[DFT-LDA] SnGeSi6 (P-42m): conventional cell volume = 172.2 Å³, number of atoms in the cell = 8, volume per atom = 21.53 Å³
[r2SCAN meta-GGA] Zr2Co3 (Immm): conventional cell volume (10 atoms) = 154.1 Å³
[r²SCAN+SOC] GaAl2WHf2 (#12): conventional cell volume = 206.6 Å³, number of atoms in the cell = 12
[DFT (PBEsol)] HFeS2 (#63) (remark: doubtful): conventional cell volume = 212.3 Å³, number of formula units Z = 4
[PET-OMat-S (machine-learned potential)] L21 InAu2Th: conventional cell volume (16 atoms) = 370.3 Å³, volume per atom = 23.14 Å³
[DFT (PBE)] AlGaO3 (#4): conventional cell volume = 141.3 Å³, number of atoms in the cell = 10, volume per atom = 14.13 Å³
[r2SCAN meta-GGA] PdAg4Au (C2/m): conventional cell volume = 202.4 Å³, number of formula units Z = 2, volume per atom = 16.87 Å³
[GAM] Al2NP (#156): conventional cell volume = 60.44 Å³, number of formula units Z = 1
[r²SCAN+D3(BJ)] D022 TiAl3 (I4/mmm): conventional cell volume = 122.9 Å³, number of formula units Z = 2, volume per atom = 15.37 Å³
[DFT (PBEsol)] IrLi (#187): conventional cell volume = 26.29 Å³, number of formula units Z = 1, volume per atom = 13.14 Å³
[DFT (PBEsol)] L12 PtPd3: conventional cell volume (Z = 1) = 58.50 Å³
[DFT-LDA] WTaS3Se (#156): conventional cell volume (Z = 1) = 110.4 Å³, volume per atom = 18.41 Å³
[r2SCAN meta-GGA] Mg23Ba6Si (#225): conventional cell volume = 3590 Å³, number of atoms in the cell = 120
[r2SCAN meta-GGA] In3PtBa2 (#8): conventional cell volume = 368.3 Å³, number of atoms in the cell = 12
[optPBE-vdW] D019 SnNi3: conventional cell volume (Z = 2) = 105.2 Å³, volume per atom = 13.15 Å³
[OFR2] ordered Mg0.25Hg0.75S (#156): conventional cell volume = 199.2 Å³, number of atoms in the cell = 8
[DFT (PBEsol)] Pd4LaGd (#216): conventional cell volume (24 atoms) = 452.1 Å³, volume per atom = 18.84 Å³
[DFT (PBEsol)] Al7Co (#47): conventional cell volume = 117.8 Å³, number of atoms in the cell = 8
[rSCAN] Li2Al2SSe3 (C2): conventional cell volume = 357.1 Å³, number of atoms in the cell = 16, volume per atom = 22.32 Å³
[r2SCAN meta-GGA] CuPdLiAs (#216): conventional cell volume = 217.3 Å³, number of atoms in the cell = 16
[r2SCAN meta-GGA] Al4Bi2O9 (#55): conventional cell volume = 357.9 Å³, number of atoms in the cell = 30
[r2SCAN meta-GGA] MoMgSrRaO6 (#216): conventional cell volume (40 atoms) = 526.2 Å³
[PET-OMat-S (machine-learned potential)] La2Pt3AuSn4 (Amm2): conventional cell volume (Z = 2) = 476.4 Å³
[r2SCAN meta-GGA] LaRhBiO6 (P312): conventional cell volume = 130.4 Å³, number of atoms in the cell = 9